r2SCAN predicts that LiB2C5N [Pnma] has a modulus of elasticity in shear of 97 GPa and a modulus of elasticity in tension of 234 GPa.

r2SCAN gives Ag2GaAl6 [Immm] an ε<sub>1</sub> at 633 nm of -31 and an absorptive part ε<sub>2</sub> of the complex permittivity for 633 nm light of 27.

PBEsol gives Zn<sub>2</sub>Cd<sub>2</sub>MgO<sub>5</sub> [R3m] (remark: without LO-TO splitting) a top zone-centre optical mode of 603 cm^-1.

r2SCAN predicts that CsCl-type CsI [Pm-3m] has a D<sub>calc</sub> of 4.40 g/cc and an atomisation energy per atom of 2.75 eV atom⁻¹. In the lab, CsI (Pm-3m) shows a density of 4.53 g/cm³ (undoped) and a cohesive energy of 2.67 eV per atom (bcc).

r2SCAN gives Ga<sub>2</sub>BaO<sub>4</sub> [Cmc2<sub>1</sub>] (T = 300 K) a frequency at 50% cumulative lattice thermal conductivity of 43 cm^-1 and a frequency at 90% cumulative lattice thermal conductivity of 138 cm^-1.

PBEsol predicts that Al<sub>3</sub>Hg<sub>3</sub>S<sub>3</sub>IBr<sub>2</sub> [P31m] has a reciprocal of the direction-averaged inverse hole effective mass of 0.180 m_0, a VRH shear modulus G of 6.91 GPa, a modulus of elasticity (Hill average) of 18.10 GPa, a maximum phonon frequency at Γ (simulation cell) of 486.6 cm^-1 and a Poisson's ratio (Hill) of 0.310.

HSE06 gives SrLa2HfO6 [R3] a computed band gap of 5.68 eV.

r2SCAN gives ilmenite TiCdO<sub>3</sub> [R-3] an in-plane (ab) hole effective mass of 1.9 m_0 and an effective hole mass along the crystallographic c axis of 2.5 m_0.

r2SCAN+rVV10 predicts that AgNaRb<sub>2</sub>Se<sub>2</sub> [Ibam] has a closest Ag–Se contact distance of 2.81 angstrom, a closest Na–Se contact distance of 2.88 angstrom and a closest Rb–Se contact distance of 3.41 angstrom.

HSE06 gives In<sub>2</sub>BaSe<sub>2</sub>S<sub>2</sub> [Cccm] a computed E<sub>g</sub> (direct) of 3.02 eV and a computed band gap in the presence of spin-orbit coupling of 2.96 eV.

r2SCAN gives IrTl<sub>2</sub>F<sub>6</sub> [P-3m1] a T<sub>MF</sub> of 6.9 K and a T<sub>CW</sub> of -6.1 K.

r2SCAN+rVV10 shifted to the HSE06 gap predicts that Sr2Ag2USe5 [C2/m] has a computed E<sub>onset</sub> − E<sub>g</sub> of 0.27 eV, a photon energy at which the direct absorption coefficient reaches 10 μm⁻¹ of 2.69 eV, an absorption coefficient at 589 nm from direct transitions of 1.8 per μm and a theoretical maximum power conversion efficiency of a 0.5 μm thick solar cell from direct absorption of 18.0 %.

r2SCAN gives La<sub>4</sub>O<sub>4</sub>TeS [Cmmm] ((100)-plane biaxial strain: +1.6%, cell clamped out of plane) an E<sub>strain</sub> of 5.637 meV atom⁻¹ and an average in-plane stress (σ<sub>xx</sub> + σ<sub>yy</sub>)/2 (tensile > 0) of 2.564 GPa.

r2SCAN with HSE06 band edges gives a missing Cd atom in Cd<sub>3</sub>Ag<sub>2</sub>P<sub>10</sub> [R3m] (Δμ at the growth limit of lowest defect ΔH<sub>f</sub>) (remark: further charges may be stable) a defect formation energy with E<sub>F</sub> halfway between the VBM and CBM of 1.53 eV.

r2SCAN gives C<sub>2</sub>H<sub>2</sub>N<sub>4</sub>O<sub>12</sub> [P2<sub>1</sub>/c] ((010) biaxial strain, ε = +1.2%) (remark: doubtful) a reciprocal of the direction-averaged inverse hole effective mass of 4.492 m_0.

r2SCAN gives LaCaNS [R3m] a number of 3p electrons per sulfur atom in filled states of 5.0 and a VBM-referenced center of mass of the occupied S 3p partial DOS of -1.82 eV.

r2SCAN gives UO<sub>8</sub>H<sub>7</sub>P<sub>3</sub> [P2<sub>1</sub>2<sub>1</sub>2<sub>1</sub>] a number of 6d electrons per uranium atom in filled states of 1.7, a VBM-referenced center of mass of the occupied U 6d partial DOS of -3.38 eV, a number of 5f electrons per uranium atom in filled states of 2.6, a VBM-referenced center of mass of the occupied U 5f partial DOS of -1.60 eV, a number of 1s electrons per hydrogen atom in filled states of 0.9 and a VBM-referenced center of mass of the occupied H 1s partial DOS of -4.28 eV.

r2SCAN predicts that Ti2AlSn3 [Amm2] has a mean Bader basin volume V<sub>Bader</sub> of Ti of 12.6 Å3, a mean Bader basin volume V<sub>Bader</sub> of Al of 14.7 Å3 and a mean Bader basin volume V<sub>Bader</sub> of Sn of 26.1 Å3.

GFN1-xTB (tight binding) gives Al<sub>2</sub>In<sub>3</sub>As<sub>5</sub> [R3m] (at 4 gigapascals) a lowest zone-centre optic mode frequency (negative when imaginary) of -40.69 cm^-1.

r2SCAN with HSE06 band edges gives a S self-interstitial in spinel Al<sub>2</sub>ZnS<sub>4</sub> a luminescence band width at 300 K for capture of an electron by the defect with charge +1 of 0.44 eV.

r2SCAN gives Hf incorporated on the La sublattice next to N incorporated on the O sublattice in A-La<sub>2</sub>O<sub>3</sub> (remark: the host may rearrange around N_O(+2)) an association energy (Hf<sub>La</sub><sup>•</sup> + N<sub>O</sub><sup>••</sup> → (Hf<sub>La</sub>–N<sub>O</sub>)<sup>•••</sup>, positive if bound) of 0.67 eV.

r2SCAN+rVV10 with HSE06 band edges predicts that O on N's site in ThNI [P4/nmm] has a donor level (+/0) above E<sub>v</sub> of 3.67 eV and a donor level (+/0) below E<sub>c</sub> of 0.04 eV.

r2SCAN with HSE06 band edges gives F incorporated on the S sublattice in α-Tb<sub>2</sub>S<sub>3</sub> (4c site (0.27, 0.25, 0.2), most favorable growth conditions for this defect) a defect formation energy with E<sub>F</sub> halfway between the VBM and CBM of -0.50 eV.

HSE06 gives Fe<sub>4</sub>Ti<sub>3</sub>As<sub>4</sub> [Pm] a computed band gap of 0.00 eV.

HSE06 gives C on Si's site next to interstitial O in zinc-blende SiGe [F-43m] (an ordered alloy) (remark: C_Si–O_i(0) can rearrange into a lower defect; C_Si(0) can rearrange into a lower defect) an association energy (E<sub>F</sub> at the VBM, positive if bound) of 0.46 eV, an association energy (E<sub>F</sub> at midgap, positive if bound) of 0.46 eV, an association energy (E<sub>F</sub> at the CBM, positive if bound) of 0.46 eV and an association energy (neutral defects, positive if bound) of 0.46 eV.

r2SCAN+rVV10 shifted to the HSE06 gap predicts that C<sub>4</sub>H<sub>7</sub>ClN<sub>2</sub>Na<sub>2</sub>O<sub>4</sub>S [Imma] has a photon energy at which the direct absorption coefficient reaches 1 μm⁻¹ of 3.85 eV, a computed E<sub>onset</sub> − E<sub>g</sub> of 0.00 eV, a photon energy at which the direct absorption coefficient reaches 10 μm⁻¹ of 3.87 eV, an absorption coefficient at 589 nm from direct transitions of 0.00 per μm and a theoretical maximum power conversion efficiency of a 0.5 μm thick solar cell from direct absorption of 0.2 %.

r2SCAN+rVV10 gives PdY<sub>6</sub>Br<sub>10</sub> [P-1] an Y phonon band center of 142 cm^-1, a Pd phonon band center of 171 cm^-1 and a Br phonon band center of 98 cm^-1.

r2SCAN+rVV10 gives Cs3K3PbI8 [R-3m] a formation energy relative to the convex hull of 38 meV atom⁻¹, an atomisation energy per atom of 2.84 eV atom⁻¹, a D<sub>calc</sub> of 3.75 g/cc and a formation energy with SOC of -1.490 eV atom⁻¹.

r2SCAN+rVV10 gives fcc Au(111)/hexagonal V<sub>2</sub>AlC(0001) a work of separation (WoS) of 4.44 J m-2, a shortest interatomic distance across the interface of 2.75 angstrom and a contact potential difference Φ(film) − Φ(substrate) of 0.386 eV.

r2SCAN+U gives W<sub>3</sub>Si<sub>2</sub>O<sub>12</sub> [Pbcn] a modulus of elasticity in shear of 43 GPa and a modulus of elasticity in tension of 112 GPa.

optB88-vdW gives VRu3 [Pm-3m] a computed band gap of 0.00 eV.

r2SCAN predicts that Ga<sub>8</sub>AgCu<sub>2</sub> [C2/m] has a bare conduction-electron plasma energy E<sub>p</sub> of 6.15 eV, a smallest principal Drude plasma energy ħω_p of 5.82 eV, a lowest plasmon energy of 13.30 eV, a plasmonic FOM (−Re ε/Im ε) at 633 nm of 0.94, a solar absorptance at zero transmittance of 19 % and a T<sub>vis</sub> of a 10 nm film of 12 %.